{"formula": "orthorhombic Lu2ZnO4", "sg": "Pnma", "xc": "PET-MAD, harmonic, at constant volume, on a structure that the potential relaxed and DFT didn't", "MLIP harmonic C_V(298 K) [J/(mol K)]": 142.8}
{"formula": "hexagonal Nb2P3", "sg": "P-6m2", "xc": "PBEsol+DMFT", "electronic specific heat coefficient [mJ/(mol K²)]": 10.185}
{"formula": "tetragonal SrPtSnSi2", "sg": "I4mm", "xc": "r²SCAN", "distance to the convex hull [meV per atom]": 77, "cohesive energy E_c [eV atom⁻¹]": 4.62, "Fermi-level density of states [per eV per atom]": 0.33, "bare electronic specific heat coefficient γ [mJ/(mol K²)]": 3.90, "volumetric mass density [g cm⁻³]": 7.17, "formation energy per atom including spin-orbit coupling [eV atom⁻¹]": -0.604}
{"formula": "Ti5NiRh4", "sg": "P4/mmm", "xc": "r²SCAN", "distance to the convex hull [meV per atom]": 50, "cohesive energy E_c [eV atom⁻¹]": 5.67, "Fermi-level density of states [per eV per atom]": 1.10, "bare electronic specific heat coefficient γ [mJ/(mol K²)]": 25.9, "volumetric mass density [g cm⁻³]": 8.13}
{"formula": "Nd5Ir2", "sg": "C2/c", "xc": "r²SCAN", "remark": "4f levels left out", "distance to the convex hull [meV per atom]": 0.0, "Fermi-level density of states [per eV per atom]": 0.95, "bare electronic specific heat coefficient γ [mJ/(mol K²)]": 15.61, "volumetric mass density [g cm⁻³]": 9.06, "formation energy per atom including spin-orbit coupling [eV atom⁻¹]": -0.585}
{"formula": "ZrV2C", "sg": "P63/mmc", "xc": "PBEsol+DMFT", "electronic specific heat coefficient [mJ/(mol K²)]": 15.984}
{"formula": "trigonal Si3C", "sg": "P31m", "xc": "PBEsol", "linear CTE α_avg (300 K) [ppm/°C]": 2.497, "thermodynamic Grüneisen parameter γ_th at 300 K": 0.518, "constant-pressure heat capacity (Cp) at 300 K [J/(mol K)]": 70.04, "entropy (298.15 K) [J/(mol K)]": 58.52}
{"formula": "tetragonal LaCoAl6", "sg": "P4/mmm", "case": "in the unit cell of LaCoGa6", "xc": "PBEsol+DMFT", "electronic specific heat coefficient [mJ/(mol K²)]": 7.416}
{"formula": "trigonal MgZr", "sg": "P-3m1", "xc": "r²SCAN", "distance to the convex hull [meV per atom]": 58, "cohesive energy E_c [eV atom⁻¹]": 3.67, "Fermi-level density of states [per eV per atom]": 0.56, "bare electronic specific heat coefficient γ [mJ/(mol K²)]": 2.62, "volumetric mass density [g cm⁻³]": 4.12}
{"formula": "CaMnTi2N4", "sg": "Cmcm", "xc": "r²SCAN", "distance to the convex hull [meV per atom]": 107, "cohesive energy E_c [eV atom⁻¹]": 5.58, "Fermi-level density of states [per eV per atom]": 0.35, "bare electronic specific heat coefficient γ [mJ/(mol K²)]": 6.56, "volumetric mass density [g cm⁻³]": 4.67}
{"formula": "La4Mg3Pd", "sg": "P4/mmm", "xc": "r²SCAN", "distance to the convex hull [meV per atom]": 38, "cohesive energy E_c [eV atom⁻¹]": 3.40, "Fermi-level density of states [per eV per atom]": 0.87, "bare electronic specific heat coefficient γ [mJ/(mol K²)]": 16.48, "volumetric mass density [g cm⁻³]": 5.15}
{"formula": "cubic Cu6ZnO8", "sg": "Fm-3m", "xc": "r²SCAN", "distance to the convex hull [meV per atom]": 46, "cohesive energy E_c [eV atom⁻¹]": 3.97, "Fermi-level density of states [per eV per atom]": 0.20, "bare electronic specific heat coefficient γ [mJ/(mol K²)]": 7.0, "volumetric mass density [g cm⁻³]": 5.22}
{"formula": "cubic Ti3Pt", "sg": "Pm-3n", "xc": "r²SCAN", "distance to the convex hull [meV per atom]": 0.0, "cohesive energy E_c [eV atom⁻¹]": 5.63, "Fermi-level density of states [per eV per atom]": 0.71, "bare electronic specific heat coefficient γ [mJ/(mol K²)]": 6.72, "volumetric mass density [g cm⁻³]": 8.82, "formation energy per atom including spin-orbit coupling [eV atom⁻¹]": -0.702}
{"formula": "PdAu2Zn2", "sg": "R-3m", "xc": "r²SCAN", "distance to the convex hull [meV per atom]": 17, "cohesive energy E_c [eV atom⁻¹]": 3.11, "Fermi-level density of states [per eV per atom]": 0.21, "bare electronic specific heat coefficient γ [mJ/(mol K²)]": 2.50, "volumetric mass density [g cm⁻³]": 13.57, "formation energy per atom including spin-orbit coupling [eV atom⁻¹]": -0.335}
{"formula": "orthorhombic Cr2TiO5", "sg": "Cmcm", "xc": "r2SCAN+U", "vibrational contribution to the entropy at 50 K [J/(mol K)]": 2.4, "vibrational contribution to the entropy at 100 K [J/(mol K)]": 16.8, "vibrational contribution to the entropy at 200 K [J/(mol K)]": 65.6, "vibrational contribution to the entropy at 298 K [J/(mol K)]": 115.2, "vibrational contribution to the entropy at 600 K [J/(mol K)]": 231.2, "vibrational contribution to the entropy at 1000 K [J/(mol K)]": 327.2}
{"formula": "tetragonal SrLa3Au4", "sg": "P4/mmm", "xc": "r²SCAN", "distance to the convex hull [meV per atom]": 55, "cohesive energy E_c [eV atom⁻¹]": 4.24, "Fermi-level density of states [per eV per atom]": 0.78, "bare electronic specific heat coefficient γ [mJ/(mol K²)]": 14.72, "volumetric mass density [g cm⁻³]": 9.94, "formation energy per atom including spin-orbit coupling [eV atom⁻¹]": -0.838}
{"formula": "SnTaMoS6", "sg": "P3m1", "xc": "PBEsol+DMFT", "electronic specific heat coefficient [mJ/(mol K²)]": 7.119}
{"formula": "CuAl2-type Ta2Ni", "sg": "I4/mcm", "case": "+1.5% biaxial strain in the (001) plane", "xc": "PBEsol+DMFT", "electronic specific heat coefficient [mJ/(mol K²)]": 7.680}
{"formula": "amorphous Ge23In15Te62", "xc": "r2SCAN+rVV10", "remark": "a learned potential made the glass", "vibrational entropy at 300 K [k_B per atom]": 5.71, "phonon zero-point energy [meV per atom]": 19.6}
{"formula": "tetragonal NaLiS", "sg": "P4/nmm", "xc": "r²SCAN", "vibrational contribution to the entropy at 50 K [J/(mol K)]": 4.2, "vibrational contribution to the entropy at 100 K [J/(mol K)]": 20.1, "vibrational contribution to the entropy at 200 K [J/(mol K)]": 52.5, "vibrational contribution to the entropy at 298 K [J/(mol K)]": 77.4, "vibrational contribution to the entropy at 600 K [J/(mol K)]": 126.0, "vibrational contribution to the entropy at 1000 K [J/(mol K)]": 163.5}
{"formula": "ThPtSn", "sg": "F-43m", "case": "element: Pt", "xc": "r2SCAN+rVV10, harmonic", "band-edge frequency ratio f_upper/f_lower of the first phononic bandgap calculated with r2SCAN (1 if no gap exists)": 1, "zero-point energy (r2SCAN) [meV per atom]": 19.9, "entropy of lattice vibrations at 298 K at the r2SCAN level [J/(mol K)]": 130.2, "average vibrational frequency of Pt (r2SCAN) [cm^-1]": 86, "⟨F⟩_Pt (r²SCAN) [N/m]": 94, "one-dimensional root-mean-square displacement of platinum at 0 K from r2SCAN [angstrom]": 0.0337}
{"formula": "BaZrGe2O7", "sg": "C2", "xc": "r²SCAN", "C_V at 50 K [J/(mol K)]": 36, "C_V at 100 K [J/(mol K)]": 94, "C_V at 200 K [J/(mol K)]": 167, "C_V at 298 K [J/(mol K)]": 207, "C_V at 600 K [J/(mol K)]": 252, "C_V at 1000 K [J/(mol K)]": 265}
{"formula": "monoclinic Ca3Ce2PaP6", "sg": "C2/m", "xc": "r²SCAN", "distance to the convex hull [meV per atom]": 2, "cohesive energy E_c [eV atom⁻¹]": 4.95, "Fermi-level density of states [per eV per atom]": 0.87, "bare electronic specific heat coefficient γ [mJ/(mol K²)]": 24.5, "volumetric mass density [g cm⁻³]": 4.57, "formation energy per atom including spin-orbit coupling [eV atom⁻¹]": -1.553}
{"formula": "rhombohedral Ti3Nb3Sb2", "sg": "R32", "xc": "r²SCAN", "distance to the convex hull [meV per atom]": 5, "cohesive energy E_c [eV atom⁻¹]": 5.20, "Fermi-level density of states [per eV per atom]": 1.17, "bare electronic specific heat coefficient γ [mJ/(mol K²)]": 22.00, "volumetric mass density [g cm⁻³]": 7.68, "formation energy per atom including spin-orbit coupling [eV atom⁻¹]": -0.398}
{"formula": "K2CdSnO4", "sg": "C2", "xc": "r2SCAN, harmonic", "band-edge frequency ratio f_upper/f_lower of the first phononic bandgap calculated with r2SCAN (1 if no gap exists)": 1.14, "zero-point energy (r2SCAN) [meV per atom]": 48.0, "entropy of lattice vibrations at 298 K at the r2SCAN level [J/(mol K)]": 236.8}
{"formula": "orthorhombic Fe2Pd3Cu3", "sg": "Immm", "xc": "r²SCAN", "distance to the convex hull [meV per atom]": 62, "cohesive energy E_c [eV atom⁻¹]": 4.23, "Fermi-level density of states [per eV per atom]": 0.51, "bare electronic specific heat coefficient γ [mJ/(mol K²)]": 9.68, "volumetric mass density [g cm⁻³]": 9.90}
{"formula": "Cu5AuGe2", "sg": "I4/mmm", "xc": "r²SCAN", "distance to the convex hull [meV per atom]": 109, "cohesive energy E_c [eV atom⁻¹]": 3.74, "Fermi-level density of states [per eV per atom]": 0.31, "bare electronic specific heat coefficient γ [mJ/(mol K²)]": 5.76, "volumetric mass density [g cm⁻³]": 10.22, "formation energy per atom including spin-orbit coupling [eV atom⁻¹]": 0.083}
{"formula": "amorphous Hf71Al16Ta8Zr5 oxide", "xc": "r2SCAN+rVV10", "remark": "a learned potential made the glass", "vibrational entropy at 300 K [k_B per atom]": 2.31, "phonon zero-point energy [meV per atom]": 71.3}
{"formula": "La5Au3", "sg": "C2/m", "xc": "r²SCAN", "distance to the convex hull [meV per atom]": 49, "cohesive energy E_c [eV atom⁻¹]": 4.39, "Fermi-level density of states [per eV per atom]": 1.07, "bare electronic specific heat coefficient γ [mJ/(mol K²)]": 20.08, "volumetric mass density [g cm⁻³]": 8.85, "formation energy per atom including spin-orbit coupling [eV atom⁻¹]": -0.678}
{"formula": "hexagonal LiCu2Sn", "sg": "P63/mmc", "xc": "r²SCAN", "distance to the convex hull [meV per atom]": 15, "cohesive energy E_c [eV atom⁻¹]": 3.34, "Fermi-level density of states [per eV per atom]": 0.21, "bare electronic specific heat coefficient γ [mJ/(mol K²)]": 2.00, "volumetric mass density [g cm⁻³]": 7.00, "formation energy per atom including spin-orbit coupling [eV atom⁻¹]": -0.185}
{"formula": "tetragonal Ca2InSi2", "sg": "P4/mbm", "xc": "r²SCAN", "distance to the convex hull [meV per atom]": 58, "cohesive energy E_c [eV atom⁻¹]": 3.67, "Fermi-level density of states [per eV per atom]": 0.32, "bare electronic specific heat coefficient γ [mJ/(mol K²)]": 3.80, "volumetric mass density [g cm⁻³]": 3.61}
{"formula": "cubic V6CoGa", "sg": "Pm-3", "xc": "a learned potential, harmonic, on a structure that the potential relaxed and DFT didn't", "MLIP ratio of the top to the bottom of the first phonon gap (1 if gapless)": 1, "vibrational zero-point energy calculated with a machine learning force field [meV per atom]": 39.1, "vibrational contribution to the entropy at T = 298 K (ML potential) [J/(mol K)]": 213.6}